Calculated properties

Compound & Symmetry & Method & Reuss bulk modulus K$_R$ at 300 K (r2SCAN) [GPa] \\
\hline
monoclinic Y$_5$Mo$_2$O$_{12}$ & C2/m, No. 12 & r2SCAN, Reuss's bound at 300 K & 165.3 \\
tetragonal MgPt$_5$P & P4/mmm, No. 123 & r2SCAN, Reuss's bound at 300 K & 207.4 \\
tetragonal Li$_6$BeO$_4$ & P4$_2$/nmc, No. 137 & r2SCAN, Reuss's bound at 300 K & 93.2 \\